Computed values

Formula & Space group & Functional & Result \\
\hline
Ag$_{2}$CdSi$_{2}$P$_{4}$ & I$\bar{4}$ & r2SCAN+rVV10 & unit cell volume 365.8 Å³; number of atoms in the cell 18 \\
TbMo$_{2}$SbO$_{9}$ & C2/c & r²SCAN & unit cell volume 1631 Å³; number of formula units Z 8; volume per atom 15.68 Å³ \\